1. LaAgAu2Al2 in P-3m1: r2SCAN meta-GGA colour CIELAB (L*) 77, colour CIELAB (a*) 4, colour CIELAB (b*) 4, colour CIELAB (C*) 6
2. TiCu4Zn in Pmmm: r2SCAN meta-GGA colour CIELAB (L*) 82, colour CIELAB (a*) 0.00, colour CIELAB (b*) 10, colour CIELAB (C*) 10
3. CaLa2N in R-3m: r²SCAN+rVV10 colour CIELAB (L*) 72, colour CIELAB (a*) 3, colour CIELAB (b*) 27, colour CIELAB (C*) 27
4. Chevrel phase TbMo6Se8: r2SCAN meta-GGA colour CIELAB (L*) 72, colour CIELAB (a*) 0.00, colour CIELAB (b*) 1, colour CIELAB (C*) 1
5. La2Sc2Pt2O in I4/mmm: r2SCAN meta-GGA colour CIELAB (L*) 77, colour CIELAB (a*) -7, colour CIELAB (b*) 17, colour CIELAB (C*) 18
6. UNI in P4/nmm: r²SCAN+rVV10 colour CIELAB (L*) 51, colour CIELAB (a*) 7, colour CIELAB (b*) -7, colour CIELAB (C*) 10
7. MgRhCuAg in F-43m: r2SCAN meta-GGA colour CIELAB (L*) 78, colour CIELAB (a*) 6, colour CIELAB (b*) 4, colour CIELAB (C*) 7
8. Zr4Te5Se in C2/m: r²SCAN+rVV10 colour CIELAB (L*) 74, colour CIELAB (a*) 0.00, colour CIELAB (b*) 19, colour CIELAB (C*) 19
9. ScCoGe in P4/nmm: r2SCAN meta-GGA colour CIELAB (L*) 73, colour CIELAB (a*) 0.00, colour CIELAB (b*) 1, colour CIELAB (C*) 1
10. Zr6C3O2N in C2/m: r2SCAN meta-GGA colour CIELAB (L*) 83, colour CIELAB (a*) -2, colour CIELAB (b*) 41, colour CIELAB (C*) 41
11. Ca3Pd8Pt in R-3m: r2SCAN meta-GGA colour CIELAB (L*) 82, colour CIELAB (a*) 0.00, colour CIELAB (b*) 7, colour CIELAB (C*) 7
12. ordered Ta2.5Nb0.5C2 in C2/m: r2SCAN meta-GGA colour CIELAB (L*) 77, colour CIELAB (a*) -1, colour CIELAB (b*) 3, colour CIELAB (C*) 3
13. Sr2AuGa3 in P-6m2: r2SCAN meta-GGA colour CIELAB (L*) 79, colour CIELAB (a*) -5, colour CIELAB (b*) 3, colour CIELAB (C*) 6
14. Ti2CuSb3 in P-4m2: r2SCAN meta-GGA colour CIELAB (L*) 75, colour CIELAB (a*) 0.00, colour CIELAB (b*) -4, colour CIELAB (C*) 4
15. ordered ScGa0.8Al0.2 in P4/mmm: r2SCAN meta-GGA colour CIELAB (L*) 81, colour CIELAB (a*) 0.00, colour CIELAB (b*) 2, colour CIELAB (C*) 2
16. Y2Ru5SnB2 in P4/mbm: r2SCAN meta-GGA colour CIELAB (L*) 69, colour CIELAB (a*) 5, colour CIELAB (b*) -3, colour CIELAB (C*) 6
17. Y3Cu2Al in P4/mmm: r2SCAN meta-GGA colour CIELAB (L*) 76, colour CIELAB (a*) 2, colour CIELAB (b*) 6, colour CIELAB (C*) 7
18. Sr3MgO in Pm-3m: r²SCAN+rVV10 colour CIELAB (L*) 67, colour CIELAB (a*) 4, colour CIELAB (b*) -9, colour CIELAB (C*) 10
19. LaYIr2B2N2 in P4mm: r2SCAN meta-GGA colour CIELAB (L*) 65, colour CIELAB (a*) 7, colour CIELAB (b*) -1, colour CIELAB (C*) 8
20. Mn2Co2NiPtGa2 in P-4m2: r2SCAN meta-GGA colour CIELAB (L*) 76, colour CIELAB (a*) -1, colour CIELAB (b*) 5, colour CIELAB (C*) 5
21. YScPdAg in P4mm: r2SCAN meta-GGA colour CIELAB (L*) 73, colour CIELAB (a*) 3, colour CIELAB (b*) 20, colour CIELAB (C*) 20
22. MgIr2Al in P4/mmm: r2SCAN meta-GGA colour CIELAB (L*) 73, colour CIELAB (a*) -3, colour CIELAB (b*) -1, colour CIELAB (C*) 3
23. AgBiSn2S4 in P2/m: r2SCAN meta-GGA colour CIELAB (L*) 78, colour CIELAB (a*) -2, colour CIELAB (b*) 5, colour CIELAB (C*) 6
24. MgAl3Ge3 in R-3: r2SCAN meta-GGA colour CIELAB (L*) 71, colour CIELAB (a*) -3, colour CIELAB (b*) -9, colour CIELAB (C*) 10